First-principles data

Task: estimate the r²SCAN result for GaSiP₃ (space group Pnma).
Answer: volume of the conventional unit cell (Z = 4) 365.0 Å³ and volume per atom 18.25 Å³

Q: What does GGA-PBEsol give for CsCl₂ (space group I4/mmm)?
A: The volume of the conventional unit cell is 451.6 Å³ and the number of atoms in the cell is 12.

Q: What does vdW-DF3-opt2 give for BeZn₃Se₃Te (space group R3m)?
A: The volume of the conventional unit cell (hexagonal axes) is 548.1 Å³ and the number of atoms in the cell is 24.

Q: What does GGA-PBEsol give for Ba2RhNbO6 (space group Fm-3m)?
A: The volume of the conventional unit cell (40 atoms) is 518.1 Å³.

Q: What does MACE-MPA-0+D3(BJ) (machine-learned potential) give for rhombohedral perovskite LaAlO₃?
A: The volume of the conventional unit cell (hexagonal axes, 30 atoms) is 328.3 Å³ and the volume per atom is 10.94 Å³.

Q: What does BEEF-vdW give for IrAg₇ (space group Fm-3m)?
A: The volume of the conventional unit cell (32 atoms) is 570.8 Å³ and the volume per atom is 17.84 Å³.

Q: What does r²SCAN+rVV10 give for LaAlTeO₆ (space group P-31c)?
A: The volume of the conventional unit cell (18 atoms) is 231.3 Å³.

Task: estimate the vdW-DF3-opt2 result for beta-SnSe.
Answer: volume of the conventional unit cell 212.5 Å³, number of atoms in the cell 8 and volume per atom 26.56 Å³

Task: estimate the PBE+D3(BJ) result for WReS₃Se (space group Cm).
Answer: volume of the conventional unit cell 425.0 Å³, number of atoms in the cell 24 and volume per atom 17.71 Å³

Task: estimate the HSE12 result for Sr₂HFCl₂ (space group P-4m2).
Answer: volume of the conventional unit cell 118.3 Å³ and number of formula units Z 1

Task: estimate the r²SCAN result for BiSb₂Te (space group P-3m1).
Answer: volume of the conventional unit cell 394.6 Å³ and number of formula units Z 3

Task: estimate the r²SCAN result for Ti₃AsN₂ (space group P6₃/mmc).
Answer: volume of the conventional unit cell 139.9 Å³ and number of formula units Z 2

Q: What does PET-MAD-S 1.6 (machine-learned potential) give for Tl2AsBi (space group I-42d)?
A: The volume of the conventional unit cell is 566.5 Å³ and the number of atoms in the cell is 16.

Q: What does HSE06 give for Na₂W₂O₇ (space group Cmce)?
A: The volume of the conventional unit cell (Z = 8) is 1288 Å³.

Q: What does GGA-PBEsol give for AlInC₃N₆ (space group R3c)?
A: The volume of the conventional unit cell (hexagonal axes, 66 atoms) is 812.3 Å³ and the volume per atom is 12.31 Å³.

Q: What does GGA-PBEsol give for TiTaN (space group P4/nmm)?
A: The volume of the conventional unit cell is 74.55 Å³ and the number of atoms in the cell is 6.

Task: estimate the HSE06 result for Au₂Cu₂SnSb (space group I4mm).
Answer: volume of the conventional unit cell 222.3 Å³, number of atoms in the cell 12 and volume per atom 18.52 Å³

Task: estimate the GFN1-xTB (tight binding) result for In₈N₇As (space group Fmm2).
Answer: volume of the conventional unit cell 1165 Å³, number of atoms in the cell 64 and volume per atom 18.20 Å³

Q: What does GFN1-xTB (tight binding) give for In₅GaP₅Bi (space group Pmm2)?
A: The volume of the conventional unit cell is 333.2 Å³ and the number of formula units Z is 1.

Q: What does PET-MAD-S 1.6 (machine-learned potential) give for HfTiO₄ (space group I-4m2)?
A: The volume of the conventional unit cell is 152.5 Å³, the number of atoms in the cell is 12 and the volume per atom is 12.71 Å³.

Q: What does GGA-PBEsol give for Li₂GeO₃ (space group C2/c)?
A: The volume of the conventional unit cell is 405.1 Å³, the number of atoms in the cell is 48 and the volume per atom is 8.440 Å³.

Task: estimate the r²SCAN result for Sr₃RhSi (space group P4/nmm).
Answer: volume of the conventional unit cell 365.6 Å³, number of atoms in the cell 10 and volume per atom 36.56 Å³

Task: estimate the MACE-MPA-0 (machine-learned potential) result for LaIrH₆ (space group R-3m).
Answer: volume of the conventional unit cell (hexagonal axes) 228.9 Å³ and number of formula units Z 3

Q: What does rVV10 give for Ge3H10Cl2N2O4 (space group P-1)?
A: The volume of the conventional unit cell (Z = 2) is 524.3 Å³.